Formula; Symmetry; Theory; Result
Ba4Zr3O10; I4/mmm, no. 139; r2SCAN; "shear modulus μ 77 GPa; modulus of elasticity in tension 195 GPa"
ordered Mg0.5Cd0.5O; R-3m, no. 166; r2SCAN; "shear modulus μ 77 GPa; modulus of elasticity in tension 198 GPa"
La8NiSn2; C2/m, no. 12; r2SCAN; "shear modulus μ 17.2 GPa; modulus of elasticity in tension 45.5 GPa; Poisson's ratio σ 0.32; density 6.81 g/cc; bulk modulus 42.2 GPa; universal elastic anisotropy index 0.22"
MgZnSeS; P3m1; r2SCAN; "shear modulus μ 23.5 GPa; modulus of elasticity in tension 62.5 GPa; Poisson's ratio σ 0.33; density 3.66 g/cc; bulk modulus 60.4 GPa; universal elastic anisotropy index 0.24"
SrMgIn2Al; I-4m2, no. 119; r2SCAN; "shear modulus μ 33.1 GPa; modulus of elasticity in tension 79.9 GPa; Poisson's ratio σ 0.21; density 4.66 g/cc; bulk modulus 45.5 GPa; universal elastic anisotropy index 0.08"
HfZn2Sn; P4/mmm, no. 123; r2SCAN; "shear modulus μ 60.2 GPa; modulus of elasticity in tension 152 GPa; Poisson's ratio σ 0.26; density 9.99 g/cc; bulk modulus 106 GPa; universal elastic anisotropy index 0.01"
Hf3CN2; P-3m1, no. 164; r2SCAN; "shear modulus μ 187 GPa; modulus of elasticity in tension 454 GPa; Poisson's ratio σ 0.22; density 13.4 g/cc; bulk modulus 266 GPa; universal elastic anisotropy index 0.09"
ordered ScGa0.5Al0.5; Fm-3m, no. 225; r²SCAN+rVV10; "shear modulus μ 42 GPa; modulus of elasticity in tension 107 GPa"
CdZnGe2As4; I-4; r2SCAN; "shear modulus μ 36.6 GPa; modulus of elasticity in tension 92.6 GPa; Poisson's ratio σ 0.26; density 5.41 g/cc; bulk modulus 65.2 GPa; universal elastic anisotropy index 0.56"
TmRh2Si2; I4/mmm, no. 139; r2SCAN; "shear modulus μ 95.3 GPa; modulus of elasticity in tension 241 GPa; Poisson's ratio σ 0.27; density 8.99 g/cc; bulk modulus 172 GPa; universal elastic anisotropy index 0.24"
Ca3Zn2Sn; Cmmm, no. 65; r2SCAN; "shear modulus μ 19.2 GPa; modulus of elasticity in tension 49.3 GPa; Poisson's ratio σ 0.28; density 3.97 g/cc; bulk modulus 38.0 GPa; universal elastic anisotropy index 4.2"
VRuIr6; Fm-3m, no. 225; r2SCAN; "shear modulus μ 239 GPa; modulus of elasticity in tension 584 GPa"
Y2Zn2Ga; C2/m, no. 12; r2SCAN; "shear modulus μ 40.5 GPa; modulus of elasticity in tension 102 GPa; Poisson's ratio σ 0.26; density 5.89 g/cc; bulk modulus 72.0 GPa; universal elastic anisotropy index 0.53"
Mg4Ir3Zn; I4/mmm, no. 139; r2SCAN; "shear modulus μ 64.6 GPa; modulus of elasticity in tension 166 GPa; Poisson's ratio σ 0.29; density 10.2 g/cc; bulk modulus 130 GPa; universal elastic anisotropy index 1.6"
UO3; C2/c; r2SCAN; "shear modulus μ 44 GPa; modulus of elasticity in tension 116 GPa"
Ti2Ni9Ge; P4/mmm; r2SCAN; "shear modulus μ 106 GPa; modulus of elasticity in tension 272 GPa; Poisson's ratio σ 0.29; density 8.56 g/cc; bulk modulus 214 GPa; universal elastic anisotropy index 0.49"
Ag2MgMnO4; P2/m, no. 10; r²SCAN+U; "shear modulus μ 47.7 GPa; modulus of elasticity in tension 129 GPa; Poisson's ratio σ 0.35; density 6.29 g/cc; bulk modulus 136 GPa; universal elastic anisotropy index 6.4"
NiScF5; C2/c; r²SCAN+U; "shear modulus μ 44.1 GPa; modulus of elasticity in tension 117 GPa; Poisson's ratio σ 0.32; density 3.69 g/cc; bulk modulus 108 GPa; universal elastic anisotropy index 2.6"
BaFeN2; C2/c, no. 15; r2SCAN; "shear modulus μ 26 GPa; modulus of elasticity in tension 69 GPa"
Ti2PdCu2; Immm; r2SCAN; "shear modulus μ 52 GPa; modulus of elasticity in tension 140 GPa"
RbAl(NH2)4; P4/n; r²SCAN+rVV10; "shear modulus μ 13.0 GPa; modulus of elasticity in tension 32.0 GPa; Poisson's ratio σ 0.23; density 2.20 g/cc; bulk modulus 19.3 GPa; universal elastic anisotropy index 0.53"
TiMnGa2; P4/mmm, no. 123; r2SCAN; "shear modulus μ 73 GPa; modulus of elasticity in tension 178 GPa"
TiVO3; R3c, no. 161; r2SCAN; "shear modulus μ 87 GPa; modulus of elasticity in tension 231 GPa"
Y4BiTeSe2; P2/m, no. 10; r²SCAN+rVV10; "shear modulus μ 41.3 GPa; modulus of elasticity in tension 104 GPa; Poisson's ratio σ 0.26; density 6.61 g/cc; bulk modulus 73.7 GPa; universal elastic anisotropy index 1.8"